Simulation summary

FeNi (space group No. 194)
functional: r2SCAN + spin-orbit coupling
orbital moments (spins along c, Ni): 0.052 μB
orbital moments (spins along a, Ni): 0.050 μB

Ti5TaIn2 (space group No. 139)
functional: r2SCAN + spin-orbit coupling
orbital moments (spins along a, Ta): -0.015 μB

ScMn2B6 (space group No. 71)
functional: r2SCAN + spin-orbit coupling
orbital moments (spins along c, Sc): -0.002 μB
orbital moments (spins along a, Sc): 0.000 μB

Ni14RhCu (space group No. 38)
functional: r2SCAN + spin-orbit coupling
orbital moments (spins along b, Cu): 0.003 μB
orbital moments (spins along c, Cu): 0.003 μB

MoCr2Pt8 (space group No. 12)
functional: r2SCAN + spin-orbit coupling
orbital moments (spins along b, Cr): 0.071 μB

CaY2Ni9 (space group No. 166)
functional: r2SCAN + spin-orbit coupling
orbital moments (spins along c, Y): -0.002 μB
orbital moments (spins along a, Y): -0.002 μB

NbFe2B2 (space group I4/mmm)
functional: r2SCAN + spin-orbit coupling
orbital moments (spins along c, Nb): 0.001 μB
orbital moments (spins along c, Fe): 0.034 μB

Sc5Co2In2Ga (space group No. 127)
functional: r2SCAN + spin-orbit coupling
orbital moments (spins along c, Co): 0.021 μB
orbital moments (spins along a, Co): 0.031 μB

CoPt2Zn (space group Pmmm)
functional: r2SCAN + spin-orbit coupling
orbital moments (spins along b, Co): 0.082 μB

Pd2PtAu (space group No. 166)
functional: r2SCAN + spin-orbit coupling
orbital moments (spins along c, Au): 0.003 μB
orbital moments (spins along a, Au): 0.008 μB

BiCrTe2 (space group No. 166)
functional: r2SCAN + spin-orbit coupling
orbital moments (spins along c, Bi): -0.004 μB
orbital moments (spins along a, Cr): 0.023 μB

eta-carbide-type Mo3Fe3N
functional: r2SCAN + spin-orbit coupling
orbital moments (spins along a, Mo): 0.006 μB